DFT results

| crystal | space group | case | method | remark | result |
|---|---|---|---|---|---|
| molybdenum chromium manganese boride Mo₂CrMn₅B₂ | P4/mbm, No. 127 | - | r2SCAN | - | formation energy -0.09 eV/atom |
| TaFeIrPt intermetallic | Pmmm, No. 47 | - | r2SCAN | - | colour CIELAB (L*) 82; colour CIELAB (a*) -1; colour CIELAB (b*) -2; colour CIELAB (C*) 3 |
| Ba₂CuSn₃ intermetallic | Fmmm, No. 69 | - | r2SCAN | - | electrons per atom (filled shells, Ba 5p) 6.0; band centre from the Fermi level (filled shells, Ba 5p) -13.87 eV; electrons per atom (filled shells, Cu 3d) 9.8; band centre from the Fermi level (filled shells, Cu 3d) -2.85 eV; electrons per atom (filled shells, Sn 5s) 1.5; band centre from the Fermi level (filled shells, Sn 5s) -7.36 eV |
| tin monoxide | Pca2₁, No. 29 | - | r2SCAN + SOC | - | valence spin splitting 15 meV; conduction spin splitting 66 meV |
| (20-1)-oriented Sb₂AsSe₂ surface | C2/m, No. 12 | outermost layer Sb, subsurface SbAsSe, from the bulk band edges | r2SCAN+rVV10 | - | surface electron affinity 4.25 eV |
| strontium hafnium oxide Sr₂Hf₇O₁₆ | R-3, No. 148 | - | HSE06 | - | calculated least direct gap 6.36 eV; density 8.92 g/cm³; energy above competing phases -1 meV/atom |
| radium cerium ruthenium oxide Ra₂CeRuO₆ | Fm-3m, No. 225 | - | r2SCAN | - | largest atomic moment 1.15 μB; magnetisation 0.00 T; lead of parallel spins over the best other order -9 meV per magnetic atom |
| infinite-layer CaCuO₂ | - | - | PBEsol | - | density of states within about 0.4 eV of the Fermi level 0.181 states/eV per atom |
| YRhIr intermetallic | Imma, No. 74 | - | r2SCAN | - | absorption of a small sphere in water (400 to 700 nm) 12 μm²/μm³; absorption of a small sphere in water (700 to 1350 nm) 2.9 μm²/μm³ |
| sodium plutonium chloride NaPuCl₄ | P4/mmm, No. 123 | - | r2SCAN+U | - | volume 25.5 Å³/atom |
| Cd₂Hg₂Se₃Te | P1, No. 1 | neutral selenium vacancy (site 1 of 3), 32-atom cell, μi = μi(pure element) | HSE06 | doubtful: it includes the strain energy of another functional's geometry | formation energy 2.19 eV |
| PdAsTe | P2₁3, No. 198 | - | the Boltzmann equation for a metal (r2SCAN, scaled by Ziman's formula, with PBEsol's spin-orbit correction) | - | phonon-limited resistivity at 77 K by Ziman's formula in r2SCAN, with any correction for spin-orbit coupling 5.42 μΩ cm |
| C8H8ClNO | Cc | - | r2SCAN+rVV10 | - | energy above hull 234 meV/atom; cohesive energy 4.89 eV/atom; density 1.48 g/cm³ |
| V₅WRu₄ intermetallic | P4/mmm, No. 123 | - | PET-OMat-S (machine-learned potential) | - | shear modulus (Hill average) 89.63 GPa; Young's modulus (Hill average) 238.1 GPa; elastic constant C11 341.1 GPa; elastic constant C12 180.2 GPa; elastic constant C13 173.3 GPa; elastic constant C33 346.6 GPa |
| Hf₆CoZn₂ intermetallic | P-62m, No. 189 | - | r2SCAN | - | resistivity times mean free path along worst axis 22.0 ×10⁻¹⁶ Ω m²; spin polarisation of current 12 % |
| MnBrCl₂ | C2/m, No. 12 | - | r2SCAN+U+rVV10 | - | magnetic moment 0.00 μB/atom |
| copper tin germanide Cu₄SnGe | Cmcm, No. 63 | - | r2SCAN | - | interband ε2 (0.5 eV) 107; interband ε2 (0.75 eV) 65; interband ε2 (1 eV) 49; interband ε2 (1.25 eV) 39; interband ε2 (1.5 eV) 24; interband ε2 (2 eV) 14 |
| MgCoSn₂V₃(PO₄)₆ | P1, No. 1 | - | r2SCAN+U | - | sizes of spin moments (with spin-orbit coupling, Co) 2.57 μB; net spin moment (with spin-orbit coupling) 2.00 μB per formula unit |
| Sc₄AlGeN₂ | P-6m2, No. 187 | - | r2SCAN | - | volume 15.7 Å³/atom |
| potassium rhodium fluoride KRhF₆ | R-3, No. 148 | - | r2SCAN | - | Curie Weiss temperature -8.7 K |
| body-centered cubic W(110) on top of monoclinic AlGa₃N₄(010) [wurtzite (11-20)] | - | - | r2SCAN+rVV10 | this method failed a lab check: work of separation | work of separation 3.18 J/m² |
| CrFe₁₄Al intermetallic | P4/mmm, No. 123 | - | r2SCAN | - | volume 11.9 Å³/atom |
| CdBeO2 | Pna21 | at 300 K | r2SCAN | - | frequency below which heat is carried (50%) 57 cm-1; frequency below which heat is carried (90%) 304 cm-1 |
| calcium titanium oxide CaTi₄O₉ | P4/n, No. 85 | - | Boltzmann equation in r2SCAN | - | share of the lattice thermal conductivity that is tunnelling between modes at 300 K by the Boltzmann equation in r2SCAN 11.09 %; ratio of the best direction's lattice thermal conductivity to the worst's at 300 K by the Boltzmann equation in r2SCAN 1.49; lattice thermal conductivity in r2SCAN at 300 K in the worst direction 4.10 W/(m K); mean width of the phonons, as a share of their frequency, at 300 K by the Boltzmann equation in r2SCAN 1.46 %; mean lattice thermal conductivity at 300 K by the Boltzmann equation in r2SCAN 5.44 W/(m K) |